{"compound": "PaYNa₂S₄", "space_group": "P2/m, monoclinic", "method": "DFT (r2SCAN)", "bare plasma frequency ω_pl [eV]": 0.48, "rms electron group velocity at E_F [×10⁵ m/s]": 1.11, "ρ_0λ product [×10⁻¹⁶ Ω m²]": 281, "minimum plasma frequency [eV]": 0.23, "largest principal plasma frequency [eV]": 0.58, "ρλ along the most favorable axis [×10⁻¹⁶ Ω m²]": 186}
{"compound": "Sn₄Tl₃CsS₆", "space_group": "P2₁, monoclinic", "method": "r2SCAN+rVV10", "net spin moment [μ_B/atom]": 0.00}
{"compound": "AgFrH₂", "space_group": "Fd3̄m, cubic", "method": "DFT (r2SCAN)", "calculated VBM–CBM gap [eV]": 2.52}
{"compound": "HgS", "space_group": "P4₂/mnm, tetragonal", "method": "DFT (r2SCAN)", "a-axis lattice constant [Å]": 7.199, "c [Å]": 4.220, "density [g/cm³]": 7.065, "mean nearest-neighbor separation [Å]": 2.514, "minimum distance between any two atoms [Å]": 2.514, "lab value": "HgS (α (red), P3121): density 8.17 g/cm³"}
{"compound": "Rh₅Y₃Si₂", "space_group": "P4/mbm, tetragonal", "method": "DFT (r2SCAN)", "yttrium 4d occupation number per atom": 2.0, "centroid of the occupied Y 4d PDOS (E_F = 0) [eV]": -2.60, "rhodium 4d occupation number per atom": 8.4, "centroid of the occupied Rh 4d PDOS (E_F = 0) [eV]": -2.90, "silicon 3p occupation number per atom": 2.7, "centroid of the occupied Si 3p PDOS (E_F = 0) [eV]": -4.47}
{"compound": "Rh5Zn", "space_group": "Cmmm", "method": "DFT (r2SCAN)", "ε′(633 nm)": -25, "ε_2 at 633 nm": 31}
{"compound": "tetragonal silver gallium selenide (101)/cubic potassium bromide (110)", "method": "r2SCAN+rVV10", "separation work [J/m2]": 0.35, "d_min (film–substrate) [Å]": 2.50, "interfacial dipole [eV]": 1.43}
{"compound": "V₈C₃N₂", "space_group": "C2/m, monoclinic", "method": "DFT (r2SCAN)", "maximum ρλ over the transport axes [×10⁻¹⁶ Ω m²]": 16.4}